Calculated properties

Q: What does r2SCAN+rVV10 give for AgGa5Se8 in #111?
A: The second-order elastic constant C11 is 68.4 GPa, the second-order elastic constant C12 is 45.0 GPa, the second-order elastic constant C13 is 28.4 GPa, the second-order elastic constant C33 is 52.6 GPa, the second-order elastic constant C44 is 19.6 GPa and the second-order elastic constant C66 is 42.8 GPa.